{"formula": "tetragonal WPd2Ag", "sg": "P4/mmm", "xc": "DFT-PBEsol", "density of states within about 0.4 eV of the Fermi level [states/eV per atom]": 0.534}
{"formula": "zinc-blende InP", "sg": "F-43m", "case": "N on P's site next to a vacancy of In", "xc": "DFT-HSE06", "remark": "N_P–v_In(+1) can rearrange into a lower defect; the host may rearrange around N_P–v_In(+1); N_P–v_In can rearrange into a lower defect", "net spin moment (charge +1) [μB]": 0}